Mn<sub>2</sub>NbS<sub>6</sub> in R-3
functional: r²SCAN+rVV10
exfoliation energy: 20.7 meV/Å²
exfoliation energy without the dispersion term: 3.65 meV/Å²